First-principles data

1. SnGeSb4Te8 in Cm, sheet, 2 layers: PBE+D3 cleavage energy 0.48 J/m2
2. Hf3Pt15Cu2 in #99: DFT (PBE) density 18.88 g/cm³, energy above competing phases 21 meV/atom, cohesive energy 6.14 eV/atom, states at Fermi level 0.80 per eV per atom
3. 2H delafossite copper aluminum dioxide, temperature: 300: r2SCAN meta-GGA lattice thermal conductivity in its best direction at 300 K by the Boltzmann equation in r2SCAN 79.72 W/(m K), ratio of the best direction's lattice thermal conductivity to the worst's at 300 K by the Boltzmann equation in r2SCAN 1.43, mean lattice thermal conductivity with one isotope of each element at 300 K by the Boltzmann equation in r2SCAN 64.84 W/(m K), mean width of the phonons, as a share of their frequency, at 300 K by the Boltzmann equation in r2SCAN 1.2 %, share of the lattice thermal conductivity that is tunnelling between modes at 300 K by the Boltzmann equation in r2SCAN 0.0 %, share of the heat-carrying phonons' scattering that is by four-phonon collisions at 300 K by the Boltzmann equation in r2SCAN 7 %
4. rutile osmium(IV) oxide, pressurized to 5 GPa: DFT-LDA calculated band gap 0.00 eV